Simulation summary

compound; space group; theory; remark; result
tetragonal HfIn2Y; P4/mmm; PBEsol; -; volume of the unit cell (4 atoms) 92.67 Å³
orthorhombic AgCa2Mg; Amm2; r2SCAN; -; "volume of the unit cell 238.2 Å³; number of formula units Z 2"
trigonal CaCu2Pb2Sc; P-3m1; mBEEF; -; volume of the unit cell (Z = 1) 132.9 Å³
trigonal Ba2CaSe3; P-3m1; N12; -; "volume of the unit cell 192.1 Å³; number of atoms in the cell 6"
orthorhombic BiFe; Cmcm; MACE-MPA-0 (machine-learned potential); "not the ground state; doubtful: it relaxed to a cell whose proportions differ from the given one's by over 8%"; volume of the unit cell (8 atoms) 170.0 Å³
trigonal Ag2In2MgSr; P-3m1; HSE12s; -; "volume of the unit cell (Z = 1) 152.3 Å³; volume per atom 25.39 Å³"
monoclinic As3Cd2Sr2; C2/m; r2SCAN; -; "volume of the unit cell 743.4 Å³; number of atoms in the cell 28"
rhombohedral AlIn2O6Ru; R-3; PBEsol; -; "volume of the unit cell (hexagonal axes) 320.1 Å³; number of atoms in the cell 30"
orthorhombic As4Rh5Sr2; Fmmm; r2SCAN; -; volume of the unit cell (44 atoms) 841.3 Å³
rhombohedral Li7O3; R-3m; r2SCAN; -; "volume of the unit cell (hexagonal axes) 273.3 Å³; number of formula units Z 3; volume per atom 9.110 Å³"
Cs4HCl2Br; P2/m; PET-OMAD-S+D3(BJ) (machine-learned potential); -; "volume of the unit cell (Z = 1) 307.0 Å³; volume per atom 38.37 Å³"
monoclinic Bi2MoTi8; C2/m; r2SCAN; -; volume of the unit cell (22 atoms) 410.1 Å³